{"compound": "NiSrSi", "space_group": "P4/nmm, tetragonal", "method": "r²SCAN", "phonon-limited basal-plane resistivity at 300 K [μΩ·cm]": 20.92, "c-axis electron-phonon resistivity at 300 K [μΩ·cm]": 30.94, "electron-phonon coupling strength λ": 0.350, "conduction-electron mean free path at 300 K [nm]": 8.173}
{"compound": "Rb12O5F2", "space_group": "C2/m, monoclinic", "method": "r²SCAN+rVV10", "energy offset between the first and second valence bands [eV]": 0.01}
{"compound": "Zn2MoO7Te", "space_group": "P21, monoclinic", "method": "r²SCAN", "Froehlich coupling parameter of the electron polaron": 4.37, "electron polaron binding energy [meV]": 216, "mean longitudinal optical phonon energy [meV]": 46}
{"compound": "NiGeO3", "space_group": "R-3, rhombohedral", "method": "GW (G0W0 from r²SCAN)", "calculated E_gap [eV]": 4.3}
{"compound": "2H-WS2", "system": "pair made of Nb replacing W and a W vacancy", "method": "HSE06", "remark": "Nb_W–v_W(-3) may not be converged", "pair binding energy for Nb_W⁻¹ + V_W⁻² → (Nb_W-V_W)⁻³ (positive means attraction) [eV]": -0.68}
{"compound": "rhombohedral LaAlO3", "space_group": "R-3c", "system": "F on O's site next to Hf on Al's site", "method": "HSE06", "pair binding energy for F_O⁺¹ + Hf_Al⁺¹ → (F_O-Hf_Al)⁺² (positive means attraction) [eV]": -0.57}
{"compound": "La2RhIr3Si4", "space_group": "P-4m2", "method": "r²SCAN", "average volume per atom [Å3/atom]": 18}
{"compound": "Li4US4", "space_group": "C2/m", "method": "r²SCAN", "me* [m0]": 13.00}
{"compound": "SiO2 (10-10) [P3221] with a HfO2 (110) [Fm-3m] overlayer", "method": "r²SCAN+rVV10 with HSE06 band edges", "hole barrier from HfO2 into SiO2 [eV]": 0.34, "electron barrier from SiO2 into HfO2 [eV]": -2.09}
{"compound": "FeUBr6", "space_group": "C2/m", "method": "HSE06", "largest magnitude of the magnetisation integrated over one Fe-centred atomic sphere [Bohr magnetons]": 3.65, "largest magnitude of the magnetisation integrated over one U-centred atomic sphere [Bohr magnetons]": 1.93}
{"compound": "rock-salt SrO", "space_group": "Fm-3m", "method": "HSE06+D3", "single-crystal elastic constant C33 [GPa]": 205, "single-crystal elastic constant C44 [GPa]": 56.7, "single-crystal elastic constant C66 [GPa]": 56.7, "observed": "C44 55.6 GPa (rocksalt)"}
{"compound": "CdNaPO4", "space_group": "Pnma, orthorhombic", "method": "r²SCAN", "hull distance [meV/atom]": 0.0, "E_coh per atom [eV per atom]": 4.63, "ρ_calc [g/cm3]": 4.29}